Calculated properties

C$_{2}$H$_{6}$Mg (P2$_{1}$/c) by LDA (remark: doubtful: it includes the strain energy of another functional's geometry) => formation energy -0.11 eV per atom
boron nitride (BN) (Fmm2) by RPA@r2SCAN => formation energy -1.30 eV per atom [expt.: BN (phase not stated): formation enthalpy -60.7 kcal/mol (powder, 298 K, combustion calorimetry)]